| crystal | space group | case | theory | remark | formation energy per atom [eV/atom] | observed |
|---|---|---|---|---|---|---|
| CdZn2SSe2 | I-4m2 | - | PET-OMat-S (machine-learned potential) | - | -0.7 | - |
| vanadium antimonate (VSbO4) | Cmmm | - | r2SCAN+U | - | -2.1 | - |
| Zr3AlN | Cmcm | - | rev-vdW-DF2 | - | -1.1 | - |
| Cl2·2H2O | P21/c | - | r2SCAN+D4 | - | -0.8 | - |
| Sc6NiSi3 | Amm2 | - | DFT-r2SCAN | - | -0.7 | - |
| Cd3(BO3)As | R3c | - | DFT-r2SCAN | - | -1.3 | - |
| RuC2 | Pmmn | - | DFT-PBE | doubtful: it relaxed to a cell whose proportions differ from the given one's by over 8% | 0.5 | - |
| CaGaCl3 | R-3 | - | vdW-DF3-opt2 | - | -1.9 | - |
| BaPbW2O8 | I-4 | - | DFT-r2SCAN | - | -2.5 | - |
| CaPbCdCl6 | P-6 | - | r2SCAN+rVV10 | - | -1.8 | - |
| KScSe2 | R-3m | - | DFT-PBEsol | - | -1.6 | - |
| Cs2Po | P4/nmm | - | r2SCAN+rVV10 | - | -1.1 | - |
| lithium metahafnate (Li2HfO3) | C2/m | - | DFT-PBE | - | -2.7 | Li2HfO3 (monoclinic, C2/c): formation enthalpy -1774 kJ/mol (298 K) |
| Gd2CSe | R-3m | - | DFT-r2SCAN | - | -1.3 | - |
| BiTe2Se | Cmcm | - | r2SCAN+rVV10 | - | -0.1 | - |
| Li2Ba2Pt13Ga2 | C2/m | no spin | DFT-r2SCAN | - | -0.6 | - |